First-principles data

formula; symmetry; theory; result
Pd3Se8; R-3; DFT (r2SCAN); "average atomic basin volume of palladium from Bader analysis 16.8 Å^3; average atomic basin volume of selenium from Bader analysis 23.3 Å^3"
In2NiSn4Sr2; I4/mmm; DFT (r2SCAN); "ε2^inter(0.5 eV) 87; ε2^inter(0.75 eV) 40; ε2^inter(1 eV) 32; ε2^inter(1.25 eV) 38; ε2^inter(1.5 eV) 32; ε2^inter(2 eV) 21"
CCaCsFO3; P-62m; DFT (r2SCAN); "band gap pressure coefficient 57.4 meV/GPa; calculated bandgap volume deformation potential αV -3.12 eV; calculated rate of change of the minimum vertical gap with the natural logarithm of volume -3.12 eV; inverse volume compressibility 54.3 GPa"
MoPt3; P4/mmm; DFT (r2SCAN); "ε2^inter(3 eV) 20; ε2^inter(5 eV) 7.7"